First-principles data

compound & space group & functional & adsorption energy of whole NH3 in r2SCAN [eV] \\
\hline
(211)-oriented YNi4P2 surface & P4_2/mnm, no. 136 & r2SCAN meta-GGA & -1.20 \\